Computed values

r2SCAN meta-GGA gives SrCaMgSe3 (space group C2/c) a unit-cell volume of 621.5 Å³ and a number of formula units Z of 4.
r²SCAN+U+rVV10 gives orthorhombic KMnBr₃ (space group Pnma, #62) a unit-cell volume of 560.8 Å³, a number of atoms in the cell of 20 and a volume per atom of 28.04 Å³.
MACE-MPA-0 (machine-learned potential) gives monoclinic Ag₃GaP₂O₈ (space group C2/m, #12) a unit-cell volume of 350.7 Å³ and a number of formula units Z of 2.
HSE06 hybrid DFT predicts that tetragonal SrCaSO (space group I4₁md, #109) has a unit-cell volume of 331.8 Å³, a number of formula units Z of 4 and a volume per atom of 20.74 Å³.
r2SCAN meta-GGA predicts that trigonal CsRhPbH₆ (space group P3m1, #156) has a unit-cell volume of 141.0 Å³ and a number of atoms in the cell of 9.
r²SCAN+rVV10 gives monoclinic CuMnP₂Se₆ (space group C2, #5) a unit-cell volume (20 atoms) of 452.4 Å³ and a volume per atom of 22.62 Å³.
HISS gives monoclinic Ba₃Cd₂P₄ (space group C2/m, #12) a unit-cell volume (Z = 2) of 469.3 Å³ and a volume per atom of 26.07 Å³.
r2SCAN meta-GGA predicts that tetragonal HfTiVN₃ (space group I4mm, #107) has a unit-cell volume (Z = 2) of 121.4 Å³.
DFT (PBEsol) gives rhombohedral PbCN₂ (space group R3̄m, #166) a unit-cell volume (hexagonal axes, 12 atoms) of 203.8 Å³.
SevenNet-l3i5 (machine-learned potential) predicts that trigonal NaMgAgF₆ (space group P312, #149) has a unit-cell volume (Z = 1) of 127.0 Å³ and a volume per atom of 14.12 Å³.
r2SCAN meta-GGA predicts that monoclinic MgRuO₄F (space group C2/m, #12) has a unit-cell volume of 420.0 Å³ and a number of atoms in the cell of 28.
DFT (PBE) predicts that tetragonal Ba₂MgZn₃Bi₄ (space group P4̄m2, #115) has a unit-cell volume of 307.3 Å³ and a number of formula units Z of 1.
BEEF-vdW predicts that CdPbP2 (space group I-42d) has a unit-cell volume of 454.8 Å³ and a number of formula units Z of 4.
r2SCAN meta-GGA predicts that Ba4Sr3Ca2 (space group C2/m) has a unit-cell volume (Z = 2) of 1014 Å³.
MACE-MPA-0 (machine-learned potential) gives ThTlLiSe3 (space group Cmcm) a unit-cell volume of 695.6 Å³ and a number of atoms in the cell of 24.
r²SCAN+rVV10 predicts that tetragonal Cs₂NaYBr₆ (space group I4/m, #87) has a unit-cell volume of 704.0 Å³ and a number of atoms in the cell of 20.
r2SCAN meta-GGA predicts that orthorhombic In₄CO₄ (space group Cmc2₁, #36) has a unit-cell volume of 668.5 Å³ and a number of formula units Z of 4.
r2SCAN meta-GGA gives monoclinic TaW₃ (space group Cm, #8) a unit-cell volume of 522.2 Å³ and a number of atoms in the cell of 32.
r2SCAN meta-GGA gives orthorhombic Ta₂C (space group Pbcn, #60) a unit-cell volume of 165.4 Å³ and a number of formula units Z of 4.
r2SCAN meta-GGA predicts that rhombohedral Mg₂Zn₅O₇ (space group R3m, #160) has a unit-cell volume (hexagonal axes, Z = 3) of 495.7 Å³.
PET-OMat-S (machine-learned potential) predicts that CsMgI3 (space group P63/mmc) has a unit-cell volume of 436.5 Å³ and a number of formula units Z of 2.
SevenNet-l3i5 (machine-learned potential) predicts that monoclinic ZnIn₂Se₂Te₂ (space group C2, #5) has a unit-cell volume of 447.5 Å³ and a number of formula units Z of 2.
DFT (PBEsol) predicts that rhombohedral VOF (space group R3̄m, #166) has a unit-cell volume (hexagonal axes) of 170.9 Å³ and a number of atoms in the cell of 18.
r2SCAN meta-GGA predicts that orthorhombic Zr₃TiV₂Ge₄ (space group Amm2, #38) has a unit-cell volume of 342.8 Å³ and a number of formula units Z of 2.
r2SCAN meta-GGA predicts that orthorhombic Ag₄Zn₂Ge (space group Cmmm, #65) has a unit-cell volume (Z = 2) of 242.1 Å³ and a volume per atom of 17.30 Å³.
DFT-LDA predicts that trigonal Cd₃SSe₂ (space group P3m1, #156) has a unit-cell volume of 315.1 Å³ and a number of atoms in the cell of 12.
HISS predicts that Cd2SnSiAs4 (space group I-4) has a unit-cell volume of 410.4 Å³, a number of atoms in the cell of 16 and a volume per atom of 25.65 Å³.
DFT (PBEsol) predicts that tetragonal TaVO₅ (space group I4mm, #107) has a unit-cell volume of 236.8 Å³, a number of formula units Z of 2 and a volume per atom of 16.91 Å³.
r2SCAN meta-GGA predicts that Sc3PtRh2Ga3 (space group P-62m) has a unit-cell volume (Z = 1) of 152.6 Å³.
GFN1-xTB (tight binding) gives tetragonal SnCSi₆ (space group P4̄2m, #111) a unit-cell volume (8 atoms) of 157.8 Å³.
r²SCAN+rVV10 gives orthorhombic InGeSiP (space group Pmc2₁, #26) a unit-cell volume (16 atoms) of 369.8 Å³ and a volume per atom of 23.11 Å³.
GFN1-xTB (tight binding) gives tetragonal BAs (space group P4₂/mnm, #136) a unit-cell volume of 111.4 Å³ and a number of atoms in the cell of 8.